DFT results

According to r2SCAN meta-GGA, trigonal yttrium oxyfluoride has a unit cell volume (hexagonal axes) of 236.0 Å³, a number of formula units Z of 6 and a volume per atom of 13.11 Å³.

At the r2SCAN+rVV10 level, Cs12 Ge1 Se12 Zn5 (No. 1) shows a unit cell volume of 1079 Å³, a number of formula units Z of 1 and a volume per atom of 35.98 Å³.

According to r2SCAN+D3(BJ), calcium astatide (No. 164) has a unit cell volume (Z = 1) of 130.7 Å³.

According to MACE-MPA-0 (machine-learned potential), In4 Sb1 Sn1 (No. 99) has a unit cell volume of 172.7 Å³ and a number of formula units Z of 1.